Simulation summary

Ti13Se24 (P-1)
functional: r2SCAN meta-GGA
atomic volume: 22 Å³ per atom